Simulation summary

At the r2SCAN meta-GGA level, Au8Ga2Sn [C2/m, No. 12] shows a permittivity at 633 nm (ε1) of -16 and a permittivity at 633 nm (ε2) of 18.

At the r2SCAN meta-GGA level, Ag5In2 [Cccm, No. 66] shows a permittivity at 633 nm (ε1) of -17 and a permittivity at 633 nm (ε2) of 12.